Computed values

formula, symmetry, system, functional, remark, result
La₄As₂O₄S₅, "P1, no. 1", hole transport, r2SCAN + SOC, -, Seebeck coefficient at 900 K and a carrier concentration of 1e+18 cm⁻³ 732 μV/K; Seebeck coefficient at 900 K and a carrier concentration of 1e+19 cm⁻³ 533 μV/K; Seebeck coefficient at 900 K and a carrier concentration of 1e+20 cm⁻³ 334 μV/K; Seebeck coefficient at 900 K and a carrier concentration of 1e+21 cm⁻³ 128 μV/K
HgCuAgGeS₄, "I4̄, no. 82", electrons in the conduction band, HSE06 + SOC, -, Seebeck coefficient at 900 K and a carrier concentration of 1e+18 cm⁻³ -400 μV/K; Seebeck coefficient at 900 K and a carrier concentration of 1e+19 cm⁻³ -215 μV/K; Seebeck coefficient at 900 K and a carrier concentration of 1e+20 cm⁻³ -87 μV/K
Ca₄PNSe, "Cmcm, no. 63", electrons in the conduction band, r2SCAN + SOC, -, Seebeck coefficient at 900 K and a carrier concentration of 1e+18 cm⁻³ -538 μV/K; Seebeck coefficient at 900 K and a carrier concentration of 1e+19 cm⁻³ -344 μV/K; Seebeck coefficient at 900 K and a carrier concentration of 1e+20 cm⁻³ -163 μV/K
AlGaSrSe₄, "P4/nbm, no. 125", hole transport, r2SCAN + SOC, -, Seebeck coefficient at 900 K and a carrier concentration of 1e+18 cm⁻³ 737 μV/K; Seebeck coefficient at 900 K and a carrier concentration of 1e+19 cm⁻³ 539 μV/K; Seebeck coefficient at 900 K and a carrier concentration of 1e+20 cm⁻³ 341 μV/K; Seebeck coefficient at 900 K and a carrier concentration of 1e+21 cm⁻³ 148 μV/K
Pt₂CuS₄, "P2/m, no. 10", hole transport, HSE06 + SOC, -, Seebeck coefficient at 900 K and a carrier concentration of 1e+18 cm⁻³ 595 μV/K; Seebeck coefficient at 900 K and a carrier concentration of 1e+19 cm⁻³ 532 μV/K; Seebeck coefficient at 900 K and a carrier concentration of 1e+20 cm⁻³ 336 μV/K; Seebeck coefficient at 900 K and a carrier concentration of 1e+21 cm⁻³ 136 μV/K
AgSrP, "P6₃/mmc, no. 194", electrons in the conduction band, HSE06 + SOC, -, Seebeck coefficient at 900 K and a carrier concentration of 1e+18 cm⁻³ -432 μV/K; Seebeck coefficient at 900 K and a carrier concentration of 1e+19 cm⁻³ -576 μV/K; Seebeck coefficient at 900 K and a carrier concentration of 1e+20 cm⁻³ -385 μV/K; Seebeck coefficient at 900 K and a carrier concentration of 1e+21 cm⁻³ -199 μV/K
LaP₃O₉, "C222₁, no. 20", hole transport, HSE06 + SOC, -, Seebeck coefficient at 900 K and a carrier concentration of 1e+18 cm⁻³ 788 μV/K; Seebeck coefficient at 900 K and a carrier concentration of 1e+19 cm⁻³ 590 μV/K; Seebeck coefficient at 900 K and a carrier concentration of 1e+20 cm⁻³ 391 μV/K; Seebeck coefficient at 900 K and a carrier concentration of 1e+21 cm⁻³ 188 μV/K
ZnCa₃ON₂, "P4/mmm, no. 123", electrons in the conduction band, HSE06 + SOC, -, Seebeck coefficient at 900 K and a carrier concentration of 1e+18 cm⁻³ -717 μV/K; Seebeck coefficient at 900 K and a carrier concentration of 1e+19 cm⁻³ -520 μV/K; Seebeck coefficient at 900 K and a carrier concentration of 1e+20 cm⁻³ -323 μV/K; Seebeck coefficient at 900 K and a carrier concentration of 1e+21 cm⁻³ -133 μV/K
InLiS₂, "Pna2₁, no. 33", hole transport, r2SCAN + SOC, -, Seebeck coefficient at 900 K and a carrier concentration of 1e+18 cm⁻³ 765 μV/K; Seebeck coefficient at 900 K and a carrier concentration of 1e+19 cm⁻³ 566 μV/K; Seebeck coefficient at 900 K and a carrier concentration of 1e+20 cm⁻³ 369 μV/K; Seebeck coefficient at 900 K and a carrier concentration of 1e+21 cm⁻³ 179 μV/K
Ca2VO3(AsO4), Cm, holes, r2SCAN + SOC, -, Seebeck coefficient at 900 K and a carrier concentration of 1e+18 cm⁻³ 857 μV/K; Seebeck coefficient at 900 K and a carrier concentration of 1e+19 cm⁻³ 658 μV/K; Seebeck coefficient at 900 K and a carrier concentration of 1e+20 cm⁻³ 460 μV/K; Seebeck coefficient at 900 K and a carrier concentration of 1e+21 cm⁻³ 266 μV/K
CdHgTe₂, "Cm, no. 8", hole transport, HSE06 + SOC, -, Seebeck coefficient at 900 K and a carrier concentration of 1e+18 cm⁻³ -9 μV/K; Seebeck coefficient at 900 K and a carrier concentration of 1e+19 cm⁻³ 374 μV/K; Seebeck coefficient at 900 K and a carrier concentration of 1e+20 cm⁻³ 211 μV/K; Seebeck coefficient at 900 K and a carrier concentration of 1e+21 cm⁻³ 76 μV/K
CuSnIrS4, Imma, electrons, HSE06 + SOC, -, Seebeck coefficient at 900 K and a carrier concentration of 1e+18 cm⁻³ -550 μV/K; Seebeck coefficient at 900 K and a carrier concentration of 1e+19 cm⁻³ -354 μV/K; Seebeck coefficient at 900 K and a carrier concentration of 1e+20 cm⁻³ -174 μV/K
Sn₂MgLa₆S₁₄, "P3, no. 143", hole transport, HSE06 + SOC, -, Seebeck coefficient at 900 K and a carrier concentration of 1e+18 cm⁻³ 665 μV/K; Seebeck coefficient at 900 K and a carrier concentration of 1e+19 cm⁻³ 467 μV/K; Seebeck coefficient at 900 K and a carrier concentration of 1e+20 cm⁻³ 276 μV/K; Seebeck coefficient at 900 K and a carrier concentration of 1e+21 cm⁻³ 120 μV/K
InMgCuTe₃, "Cm, no. 8", hole transport, r2SCAN + SOC, "The undoped crystal's own electrons and holes change the coefficient by 10 μV/K or more up to 10¹⁸ per cm³ at 900 K, and the second set's often at heavier doping and lower temperature too. Those values hang on the gap, and on giving electrons and holes the same relaxation time. r2SCAN usually makes a gap too narrow. HSE06 gives these bands a gap of 1.24 eV", Seebeck coefficient at 900 K and a carrier concentration of 1e+18 cm⁻³ 340 μV/K; Seebeck coefficient at 900 K and a carrier concentration of 1e+19 cm⁻³ 449 μV/K; Seebeck coefficient at 900 K and a carrier concentration of 1e+20 cm⁻³ 264 μV/K; Seebeck coefficient at 900 K and a carrier concentration of 1e+21 cm⁻³ 104 μV/K
Mg2CdZn2Se5, Imm2, holes, HSE06 + SOC, -, Seebeck coefficient at 900 K and a carrier concentration of 1e+18 cm⁻³ 636 μV/K; Seebeck coefficient at 900 K and a carrier concentration of 1e+19 cm⁻³ 439 μV/K; Seebeck coefficient at 900 K and a carrier concentration of 1e+20 cm⁻³ 246 μV/K; Seebeck coefficient at 900 K and a carrier concentration of 1e+21 cm⁻³ 104 μV/K
BaHfN2, P4/nmm, holes, HSE06 + SOC, -, Seebeck coefficient at 900 K and a carrier concentration of 1e+18 cm⁻³ 753 μV/K; Seebeck coefficient at 900 K and a carrier concentration of 1e+19 cm⁻³ 555 μV/K; Seebeck coefficient at 900 K and a carrier concentration of 1e+20 cm⁻³ 359 μV/K; Seebeck coefficient at 900 K and a carrier concentration of 1e+21 cm⁻³ 176 μV/K
AuRbTe, "Pmma, no. 51", hole transport, r2SCAN + SOC, "The undoped crystal's own electrons and holes change the coefficient by 10 μV/K or more up to 10¹⁸ per cm³ at 900 K, and the second set's often at heavier doping and lower temperature too. Those values hang on the gap, and on giving electrons and holes the same relaxation time. r2SCAN usually makes a gap too narrow. HSE06 gives these bands a gap of 1.40 eV", Seebeck coefficient at 900 K and a carrier concentration of 1e+18 cm⁻³ 638 μV/K; Seebeck coefficient at 900 K and a carrier concentration of 1e+19 cm⁻³ 466 μV/K; Seebeck coefficient at 900 K and a carrier concentration of 1e+20 cm⁻³ 269 μV/K; Seebeck coefficient at 900 K and a carrier concentration of 1e+21 cm⁻³ 83 μV/K
beta-Si₃N₄, "P6₃/m, no. 176", electrons in the conduction band, r2SCAN + SOC, -, Seebeck coefficient at 900 K and a carrier concentration of 1e+18 cm⁻³ -683 μV/K; Seebeck coefficient at 900 K and a carrier concentration of 1e+19 cm⁻³ -486 μV/K; Seebeck coefficient at 900 K and a carrier concentration of 1e+20 cm⁻³ -302 μV/K; Seebeck coefficient at 900 K and a carrier concentration of 1e+21 cm⁻³ -176 μV/K
Na₂PtO₆H₆, "P3̄, no. 147", electrons in the conduction band, r2SCAN + SOC, -, Seebeck coefficient at 900 K and a carrier concentration of 1e+18 cm⁻³ -795 μV/K; Seebeck coefficient at 900 K and a carrier concentration of 1e+19 cm⁻³ -596 μV/K; Seebeck coefficient at 900 K and a carrier concentration of 1e+20 cm⁻³ -399 μV/K; Seebeck coefficient at 900 K and a carrier concentration of 1e+21 cm⁻³ -206 μV/K
RuNdAsO, "P4/nmm, no. 129", electrons in the conduction band, r2SCAN + SOC, "The undoped crystal's own electrons and holes change the coefficient by 10 μV/K or more up to 10²¹ per cm³ at 300 K, up to 10²¹ at 600 K and up to 10²¹ at 900 K, and the second set's often at heavier doping and lower temperature too. Those values, of which some even have their sign reversed, hang on the overlap, and on giving electrons and holes the same relaxation time. r2SCAN can close a real gap. In the DFT code and without spin-orbit coupling, HSE06 gives these bands no gap", Seebeck coefficient at 900 K and a carrier concentration of 1e+18 cm⁻³ 5 μV/K; Seebeck coefficient at 900 K and a carrier concentration of 1e+19 cm⁻³ 5 μV/K; Seebeck coefficient at 900 K and a carrier concentration of 1e+20 cm⁻³ 5 μV/K; Seebeck coefficient at 900 K and a carrier concentration of 1e+21 cm⁻³ 5 μV/K
Sr3CaO4, Cmmm, electrons, HSE06 + SOC, -, Seebeck coefficient at 900 K and a carrier concentration of 1e+18 cm⁻³ -659 μV/K; Seebeck coefficient at 900 K and a carrier concentration of 1e+19 cm⁻³ -461 μV/K; Seebeck coefficient at 900 K and a carrier concentration of 1e+20 cm⁻³ -268 μV/K; Seebeck coefficient at 900 K and a carrier concentration of 1e+21 cm⁻³ -103 μV/K
Ba2SrMoO6, C2/m, holes, r2SCAN + SOC, -, Seebeck coefficient at 900 K and a carrier concentration of 1e+18 cm⁻³ 848 μV/K; Seebeck coefficient at 900 K and a carrier concentration of 1e+19 cm⁻³ 649 μV/K; Seebeck coefficient at 900 K and a carrier concentration of 1e+20 cm⁻³ 452 μV/K; Seebeck coefficient at 900 K and a carrier concentration of 1e+21 cm⁻³ 258 μV/K
α-Sn2P2O7, P21/c, electrons, r2SCAN + SOC, -, Seebeck coefficient at 900 K and a carrier concentration of 1e+18 cm⁻³ -691 μV/K; Seebeck coefficient at 900 K and a carrier concentration of 1e+19 cm⁻³ -493 μV/K; Seebeck coefficient at 900 K and a carrier concentration of 1e+20 cm⁻³ -298 μV/K; Seebeck coefficient at 900 K and a carrier concentration of 1e+21 cm⁻³ -121 μV/K
MoCu₂O₄, "Fd3̄m, no. 227", electrons in the conduction band, r2SCAN + SOC, "The undoped crystal's own electrons and holes change the coefficient by 10 μV/K or more up to 10¹⁹ per cm³ at 900 K, and the second set's often at heavier doping and lower temperature too. Those values hang on the gap, and on giving electrons and holes the same relaxation time. r2SCAN usually makes a gap too narrow. HSE06 gives these bands a gap of 1.94 eV", Seebeck coefficient at 900 K and a carrier concentration of 1e+18 cm⁻³ -393 μV/K; Seebeck coefficient at 900 K and a carrier concentration of 1e+19 cm⁻³ -563 μV/K; Seebeck coefficient at 900 K and a carrier concentration of 1e+20 cm⁻³ -465 μV/K; Seebeck coefficient at 900 K and a carrier concentration of 1e+21 cm⁻³ -269 μV/K
K₂GeSe₃, "P1̄, no. 2", electrons in the conduction band, r2SCAN + SOC, -, Seebeck coefficient at 900 K and a carrier concentration of 1e+18 cm⁻³ -695 μV/K; Seebeck coefficient at 900 K and a carrier concentration of 1e+19 cm⁻³ -497 μV/K; Seebeck coefficient at 900 K and a carrier concentration of 1e+20 cm⁻³ -299 μV/K; Seebeck coefficient at 900 K and a carrier concentration of 1e+21 cm⁻³ -104 μV/K
cotunnite (PbCl2), Pnma, holes, r2SCAN + SOC, -, Seebeck coefficient at 900 K and a carrier concentration of 1e+18 cm⁻³ 844 μV/K; Seebeck coefficient at 900 K and a carrier concentration of 1e+19 cm⁻³ 645 μV/K; Seebeck coefficient at 900 K and a carrier concentration of 1e+20 cm⁻³ 447 μV/K; Seebeck coefficient at 900 K and a carrier concentration of 1e+21 cm⁻³ 253 μV/K
VAgF₆, "P4₂/mcm, no. 132", hole transport, r2SCAN + SOC, "The undoped crystal's own electrons and holes change the coefficient by 10 μV/K or more up to 10¹⁹ per cm³ at 900 K, and the second set's often at heavier doping and lower temperature too. Those values hang on the gap, and on giving electrons and holes the same relaxation time. r2SCAN usually makes a gap too narrow. HSE06 gives these bands a gap of 2.40 eV; The holes are so heavy that they may hop rather than move in bands, which the calculation assumes", Seebeck coefficient at 900 K and a carrier concentration of 1e+18 cm⁻³ 588 μV/K; Seebeck coefficient at 900 K and a carrier concentration of 1e+19 cm⁻³ 628 μV/K; Seebeck coefficient at 900 K and a carrier concentration of 1e+20 cm⁻³ 450 μV/K; Seebeck coefficient at 900 K and a carrier concentration of 1e+21 cm⁻³ 252 μV/K
tetragonal MgBa₂Si₂O₇, -, electrons in the conduction band, HSE06 + SOC, -, Seebeck coefficient at 900 K and a carrier concentration of 1e+18 cm⁻³ -541 μV/K; Seebeck coefficient at 900 K and a carrier concentration of 1e+19 cm⁻³ -344 μV/K; Seebeck coefficient at 900 K and a carrier concentration of 1e+20 cm⁻³ -162 μV/K
In₂S₃, "I4₁md, no. 109", hole transport, r2SCAN + SOC, -, Seebeck coefficient at 900 K and a carrier concentration of 1e+18 cm⁻³ 766 μV/K; Seebeck coefficient at 900 K and a carrier concentration of 1e+19 cm⁻³ 568 μV/K; Seebeck coefficient at 900 K and a carrier concentration of 1e+20 cm⁻³ 370 μV/K; Seebeck coefficient at 900 K and a carrier concentration of 1e+21 cm⁻³ 177 μV/K
Cu₂SiO₃, "Imm2, no. 44", hole transport, r2SCAN + SOC, "The undoped crystal's own electrons and holes change the coefficient by 10 μV/K or more up to 10¹⁸ per cm³ at 600 K and up to 10¹⁹ at 900 K, and the second set's often at heavier doping and lower temperature too. Those values, of which some even have their sign reversed, hang on the gap, and on giving electrons and holes the same relaxation time. r2SCAN usually makes a gap too narrow. HSE06 gives these bands a gap of 2.34 eV; The holes are so heavy that they may hop rather than move in bands, which the calculation assumes", Seebeck coefficient at 900 K and a carrier concentration of 1e+18 cm⁻³ -426 μV/K; Seebeck coefficient at 900 K and a carrier concentration of 1e+19 cm⁻³ 380 μV/K; Seebeck coefficient at 900 K and a carrier concentration of 1e+20 cm⁻³ 485 μV/K; Seebeck coefficient at 900 K and a carrier concentration of 1e+21 cm⁻³ 291 μV/K
Al₂SbP, "P4̄m2, no. 115", hole transport, HSE06 + SOC, -, Seebeck coefficient at 900 K and a carrier concentration of 1e+18 cm⁻³ 617 μV/K; Seebeck coefficient at 900 K and a carrier concentration of 1e+19 cm⁻³ 429 μV/K; Seebeck coefficient at 900 K and a carrier concentration of 1e+20 cm⁻³ 258 μV/K; Seebeck coefficient at 900 K and a carrier concentration of 1e+21 cm⁻³ 135 μV/K
In₂ZnSe₃S, "P1, no. 1", hole transport, r2SCAN + SOC, -, Seebeck coefficient at 900 K and a carrier concentration of 1e+18 cm⁻³ 704 μV/K; Seebeck coefficient at 900 K and a carrier concentration of 1e+19 cm⁻³ 506 μV/K; Seebeck coefficient at 900 K and a carrier concentration of 1e+20 cm⁻³ 314 μV/K; Seebeck coefficient at 900 K and a carrier concentration of 1e+21 cm⁻³ 149 μV/K